{"formula": "ZrNiAl-type SnAgEr", "xc": "DFT-r2SCAN", "wavelength (dip in reflectance) [nm]": 620, "reflectance (dip in reflectance) [%]": 48}
{"formula": "PtRhSrGe2", "sg": "I-4m2", "xc": "DFT-r2SCAN", "wavelength (dip in reflectance) [nm]": 460, "reflectance (dip in reflectance) [%]": 40}
{"formula": "ZnRh2Ta", "sg": "I4/mmm", "xc": "DFT-r2SCAN", "wavelength (dip in reflectance) [nm]": 430, "reflectance (dip in reflectance) [%]": 48}
{"formula": "Sc5Se6", "sg": "C2/m", "xc": "DFT-r2SCAN", "wavelength (dip in reflectance) [nm]": 640, "reflectance (dip in reflectance) [%]": 8}
{"formula": "MnCu2AgS4", "sg": "I-42m", "xc": "DFT-r2SCAN", "wavelength (dip in reflectance) [nm]": 670, "reflectance (dip in reflectance) [%]": 8}
{"formula": "Sn2Ga2CaSr", "sg": "P63/mmc", "xc": "DFT-r2SCAN", "wavelength (dip in reflectance) [nm]": 490, "reflectance (dip in reflectance) [%]": 49}
{"formula": "Ga4PtRh3La2", "sg": "P-4m2", "xc": "DFT-r2SCAN", "wavelength (dip in reflectance) [nm]": 630, "reflectance (dip in reflectance) [%]": 48}
{"formula": "AlPt6Y", "sg": "P4/mmm", "xc": "DFT-r2SCAN", "wavelength (dip in reflectance) [nm]": 720, "reflectance (dip in reflectance) [%]": 53}
{"formula": "VCrZn4", "sg": "F-43m", "xc": "DFT-r2SCAN", "wavelength (dip in reflectance) [nm]": 470, "reflectance (dip in reflectance) [%]": 52}
{"formula": "SrCu4Sn2", "sg": "I4/mcm", "xc": "DFT-r2SCAN", "wavelength (dip in reflectance) [nm]": 740, "reflectance (dip in reflectance) [%]": 46}
{"formula": "Pd6TiLa", "sg": "P4/mmm", "xc": "DFT-r2SCAN", "wavelength (dip in reflectance) [nm]": 480, "reflectance (dip in reflectance) [%]": 52}
{"formula": "GaPt3La2", "sg": "Fmmm", "xc": "DFT-r2SCAN", "wavelength (dip in reflectance) [nm]": 500, "reflectance (dip in reflectance) [%]": 43}
{"formula": "Ag2TlRb2Br7", "sg": "I4/mmm", "xc": "r2SCAN+rVV10", "wavelength (dip in reflectance) [nm]": 510, "reflectance (dip in reflectance) [%]": 3}
{"formula": "LaBaCl4", "sg": "C2/c", "xc": "r2SCAN+rVV10", "wavelength (dip in reflectance) [nm]": 460, "reflectance (dip in reflectance) [%]": 12}
{"formula": "SnSr2Si2", "sg": "Cmmm", "xc": "DFT-r2SCAN", "wavelength (dip in reflectance) [nm]": 550, "reflectance (dip in reflectance) [%]": 38}
{"formula": "Nb2Ta8Hf", "sg": "C2/m", "xc": "DFT-r2SCAN", "wavelength (dip in reflectance) [nm]": 530, "reflectance (dip in reflectance) [%]": 39}
{"formula": "Pd3Y", "sg": "P63/mmc", "xc": "DFT-r2SCAN", "wavelength (dip in reflectance) [nm]": 710, "reflectance (dip in reflectance) [%]": 45}
{"formula": "Y2CuZn3", "sg": "Pmm2", "xc": "DFT-r2SCAN", "wavelength (dip in reflectance) [nm]": 400, "reflectance (dip in reflectance) [%]": 27}
{"formula": "In2AgY2", "sg": "Amm2", "xc": "DFT-r2SCAN", "wavelength (dip in reflectance) [nm]": 470, "reflectance (dip in reflectance) [%]": 44}
{"formula": "CuPd4Ta", "sg": "C2/m", "xc": "DFT-r2SCAN", "wavelength (dip in reflectance) [nm]": 480, "reflectance (dip in reflectance) [%]": 53}
{"formula": "ZrSc3O", "sg": "P4/mmm", "xc": "DFT-r2SCAN", "wavelength (dip in reflectance) [nm]": 510, "reflectance (dip in reflectance) [%]": 42}
{"formula": "Pt5MgSc6", "sg": "Immm", "xc": "DFT-r2SCAN", "wavelength (dip in reflectance) [nm]": 390, "reflectance (dip in reflectance) [%]": 28}
{"formula": "Cu4In", "sg": "I4/m", "xc": "DFT-r2SCAN", "wavelength (dip in reflectance) [nm]": 540, "reflectance (dip in reflectance) [%]": 42}
{"formula": "AlCuCoSc", "sg": "F-43m", "xc": "DFT-r2SCAN", "wavelength (dip in reflectance) [nm]": 710, "reflectance (dip in reflectance) [%]": 51}